First-principles data

Crystal, Symmetry, System, Functional, Remark, Result
huntite-type NdGa3B4O12, -, gallium-site vacancy, r2SCAN with HSE06 band edges, -, emission FWHM at 300 K for electron capture in charge state -2 0.90 eV
SmPO4, P21/c, -, HSE, 4f levels left out, calculated bandgap 7.6 eV